First-principles data

We ran r²SCAN on CuPt-type InGaP₂ and found that its largest linear electro-optic coefficient is 3.46 pm/V, its maximum n³r is 105 pm/V and its highest n³r normalized by the relative permittivity in the field direction is 8.65 pm/V.
When MgCdSe₂ [P3m1, no. 156] is calculated with r²SCAN and r²SCAN+rVV10, the largest linear electro-optic coefficient is 2.21 pm/V, the maximum n³r is 25.8 pm/V and the highest n³r normalized by the relative permittivity in the field direction is 3.28 pm/V.
When Mg2ZnO3 [Cc] is calculated with r²SCAN, the largest linear electro-optic coefficient is 2.02 pm/V, the maximum n³r is 11.6 pm/V and the highest n³r normalized by the relative permittivity in the field direction is 1.81 pm/V.
When Cd₂BeO₃ [Cmc2₁, no. 36] is calculated with r²SCAN, the largest linear electro-optic coefficient is 3.25 pm/V, the maximum n³r is 32.0 pm/V and the highest n³r normalized by the relative permittivity in the field direction is 2.27 pm/V.
When YBiO₃ [R3c, no. 161] is calculated with r²SCAN, the largest linear electro-optic coefficient is 18.7 pm/V, the maximum n³r is 201 pm/V and the highest n³r normalized by the relative permittivity in the field direction is 8.67 pm/V.
When SrSn₃S₄ [Pm, no. 6] is calculated with r²SCAN and r²SCAN+rVV10, the largest linear electro-optic coefficient is 12.3 pm/V, the maximum n³r is 371 pm/V and the highest n³r normalized by the relative permittivity in the field direction is 10.9 pm/V.